According to r2SCAN+rVV10 with HSE06 band edges, Pnma GeSe(001) on F-43m GaP(110) has a valence offset (film less substrate) of 0.29 eV and a conduction offset (film less substrate) of -0.60 eV.
At the r2SCAN+rVV10 with HSE06 band edges level, a monoclinic AlWO4(20-1)/hexagonal WS2(0001) junction shows a valence offset (film less substrate) of -1.62 eV and a conduction offset (film less substrate) of -0.80 eV.